{"compound": "Cs₂Se₄W", "space_group": "#62", "method": "HSE06", "calculated VBM–CBM gap [eV]": 2.26}